{"formula": "SrMgZnN2", "sg": "C2/m", "xc": "r2SCAN", "theoretical density [g/cm³]": 4.45, "energy above the convex hull of competing phases [meV/atom]": 149, "E_coh [eV per atom]": 3.46}
{"formula": "amorphous Si65Al29Ti6 oxide", "xc": "a learned potential", "mass per unit volume [g/cm³]": 2.354, "number density of atoms [atoms/nm³]": 69.042, "⟨CN_cation⟩": 4.095}
{"formula": "Ca2Pd4AuGa3", "sg": "P-4m2", "xc": "r2SCAN", "theoretical density [g/cm³]": 8.00}
{"formula": "amorphous iron-cobalt-tantalum-boron (55 at.% Fe, 24 at.% Co, 5 at.% Ta and 16 at.% B)", "xc": "r2SCAN", "remark": "a learned potential made the glass", "mass per unit volume [g/cm³]": 8.46}
{"formula": "ordered LaZn1.5Hg2.5", "sg": "C2", "xc": "r2SCAN", "theoretical density [g/cm³]": 10.49, "mean nearest-neighbour (NN) spacing [Å]": 2.784, "unit-cell parameter a [Å]": 11.16, "lattice constant b [Å]": 6.729, "unit-cell edge length c [Å]": 6.230, "angle between the a and c axes of the conventional cell [degrees]": 90.64}
{"formula": "amorphous Mo46B34Al20", "xc": "r2SCAN", "remark": "a learned potential made the glass", "density (d) [g/cm³]": 7.135, "mean number of nearest neighbours": 11.324, "average nearest-neighbor bond length [Å]": 2.581, "formation energy [eV per atom]": -0.090}
{"formula": "Li4AgAu3S4", "sg": "C2/m", "xc": "r2SCAN", "theoretical density [g/cm³]": 6.179, "mean nearest-neighbour (NN) spacing [Å]": 2.376, "unit-cell parameter a [Å]": 12.72, "lattice constant b [Å]": 6.691, "unit-cell edge length c [Å]": 6.062, "angle between the a and c axes of the conventional cell [degrees]": 117.1}
{"formula": "In2Ti6N7", "sg": "P63/mmc", "xc": "r2SCAN", "theoretical density [g/cm³]": 5.93, "E_coh [eV per atom]": 5.97, "total DOS at the Fermi energy [per eV per atom]": 0.33}
{"formula": "TiWN3", "sg": "Cmcm", "xc": "r2SCAN", "theoretical density [g/cm³]": 9.26, "E_coh [eV per atom]": 6.31, "total DOS at the Fermi energy [per eV per atom]": 0.27}
{"formula": "C54 TiSi2", "sg": "Fddd", "xc": "r2SCAN", "theoretical density [g/cm³]": 4.12, "energy above the convex hull of competing phases [meV/atom]": 23, "E_coh [eV per atom]": 5.20, "total DOS at the Fermi energy [per eV per atom]": 0.35, "measured": "density = 3.9 g/cm³ (orthorhombic)"}
{"formula": "amorphous iron-cobalt-boron (60 at.% Fe, 27 at.% Co and 13 at.% B)", "xc": "r2SCAN", "remark": "a learned potential made the glass", "density (d) [g/cm³]": 7.770, "mean number of nearest neighbours": 12.415, "average nearest-neighbor bond length [Å]": 2.495, "formation energy [eV per atom]": 0.041}
{"formula": "Ru2B3", "sg": "P63/mmc", "xc": "LDA", "theoretical density [g/cm³]": 8.59, "energy above the convex hull of competing phases [meV/atom]": -33, "total DOS at the Fermi energy [per eV per atom]": 0.19, "measured": "density = 8.32 g/cm³ (hexagonal, theoretical density)"}
{"formula": "Cu2MgSnTe4", "sg": "I-42m", "xc": "r2SCAN", "theoretical density [g/cm³]": 5.40, "energy above the convex hull of competing phases [meV/atom]": 23, "E_coh [eV per atom]": 3.11}
{"formula": "InGa2AlSb4", "sg": "P3m1", "xc": "r2SCAN", "theoretical density [g/cm³]": 5.224, "mean nearest-neighbour (NN) spacing [Å]": 2.685, "unit-cell parameter a [Å]": 4.403, "unit-cell edge length c [Å]": 14.55, "mean distance d_avg of the 4 nearest atoms from the Sb site [Å]": 2.708}
{"formula": "NiWSiO6", "sg": "I41/amd", "xc": "r2SCAN+U", "theoretical density [g/cm³]": 6.19, "energy above the convex hull of competing phases [meV/atom]": 169}
{"formula": "CoPdPt6Ni6", "sg": "Cm", "xc": "PBEsol", "theoretical density [g/cm³]": 15.39, "mean nearest-neighbour (NN) spacing [Å]": 2.522, "unit-cell parameter a [Å]": 29.64, "lattice constant b [Å]": 2.668, "unit-cell edge length c [Å]": 4.611, "angle between the a and c axes of the conventional cell [degrees]": 92.86}
{"formula": "amorphous Al54Ba25Si16B5 oxide", "xc": "r2SCAN+rVV10", "remark": "a learned potential made the glass", "mass per unit volume [g/cm³]": 3.55}
{"formula": "non-crystalline Al20.8Mg9.6Zr9.6O60", "xc": "r2SCAN+rVV10", "remark": "a learned potential made the glass", "density (d) [g/cm³]": 3.858, "E [GPa]": 149.682, "⟨CN_cation⟩": 5.130, "average nearest-neighbor bond length [Å]": 1.957, "formation energy [eV per atom]": -3.279}
{"formula": "Co3Ir5", "sg": "C2/c", "xc": "r2SCAN", "theoretical density [g/cm³]": 17.97, "E_coh [eV per atom]": 6.18, "total DOS at the Fermi energy [per eV per atom]": 0.89}
{"formula": "CuPt2ScO6", "sg": "P-1", "xc": "r2SCAN", "theoretical density [g/cm³]": 8.76, "energy above the convex hull of competing phases [meV/atom]": 71, "E_coh [eV per atom]": 5.05, "total DOS at the Fermi energy [per eV per atom]": 0.15}
{"formula": "Mg5PdSn12O30", "sg": "Amm2", "xc": "HSE06", "theoretical density [g/cm³]": 5.65}
{"formula": "MoGaGe2", "sg": "P42/mnm", "xc": "r2SCAN", "theoretical density [g/cm³]": 6.85, "energy above the convex hull of competing phases [meV/atom]": 119, "E_coh [eV per atom]": 4.07, "total DOS at the Fermi energy [per eV per atom]": 0.09}
{"formula": "KTaW2Si6N12", "sg": "P-62m", "xc": "r2SCAN", "theoretical density [g/cm³]": 5.79, "energy above the convex hull of competing phases [meV/atom]": -27, "E_coh [eV per atom]": 6.18}
{"formula": "K3Mn5Al3SbO18", "sg": "P1", "xc": "r2SCAN+rVV10", "theoretical density [g/cm³]": 3.56, "energy above the convex hull of competing phases [meV/atom]": 65, "E_coh [eV per atom]": 5.19}
{"formula": "ScZr4Cu", "sg": "P4/mmm", "xc": "r2SCAN", "theoretical density [g/cm³]": 6.07}
{"formula": "La2InSi2", "sg": "Pbam", "xc": "r2SCAN+rVV10", "theoretical density [g/cm³]": 5.89, "energy above the convex hull of competing phases [meV/atom]": -18, "E_coh [eV per atom]": 4.93, "total DOS at the Fermi energy [per eV per atom]": 0.35}
{"formula": "Zn16PoO15", "sg": "Cm", "xc": "B3LYP", "theoretical density [g/cm³]": 5.93, "energy above the convex hull of competing phases [meV/atom]": 100}
{"formula": "ordered CsSe0.5S0.5", "sg": "Imm2", "xc": "r2SCAN", "theoretical density [g/cm³]": 3.39, "energy above the convex hull of competing phases [meV/atom]": 13, "E_coh [eV per atom]": 2.84}
{"formula": "TaSbO4", "sg": "P-1", "xc": "r2SCAN", "theoretical density [g/cm³]": 7.33, "energy above the convex hull of competing phases [meV/atom]": 46, "E_coh [eV per atom]": 5.99, "measured": "TaSbO4 (stibiotantalite, Pna21): density = 7.5 g/cm³ (single crystal, specific gravity)"}
{"formula": "LiFeSe2", "sg": "R-3m", "xc": "PBEsol", "theoretical density [g/cm³]": 5.580, "mean nearest-neighbour (NN) spacing [Å]": 2.475, "unit-cell parameter a [Å]": 3.544, "unit-cell edge length c [Å]": 18.11, "shortest interatomic distance involving Fe [Å]": 2.399}
{"formula": "Cs3Li2GeAs3", "sg": "C2/m", "xc": "rev-vdW-DF2", "theoretical density [g/cm³]": 4.48, "energy above the convex hull of competing phases [meV/atom]": -7}
{"formula": "amorphous Sn56In24Si12W8 oxide", "xc": "r2SCAN+rVV10", "remark": "a learned potential made the glass", "density (d) [g/cm³]": 6.133, "E [GPa]": 97.7, "⟨CN_cation⟩": 5.52, "average nearest-neighbor bond length [Å]": 2.034, "formation energy [eV per atom]": -1.93}